Simulation summary

At the r²SCAN level, cubic HfRhPdZn (space group F-43m) shows an ε1 at 633 nm of -2.0 and an imaginary part of the dielectric constant at a wavelength of 633 nm of 9.7.
According to PBEsol, tetragonal YCu5Sb (space group P4/mmm) has a formation energy per atom of 0.17 eV/atom.
According to r²SCAN, monoclinic KBCF6 (space group P2_1/c) has a K 3p PDOS per atom integrated over occupied states of 6.0, an occupied K 3p band centre relative to the VBM of -10.32 eV, a B 2p PDOS per atom integrated over occupied states of 1.1, an occupied B 2p band centre relative to the VBM of -4.95 eV, a C 2p PDOS per atom integrated over occupied states of 1.7 and an occupied C 2p band centre relative to the VBM of -6.11 eV.
According to PBEsol, tetragonal Li3BiSe4 (space group I-42m) has a formation energy per atom of -0.65 eV/atom.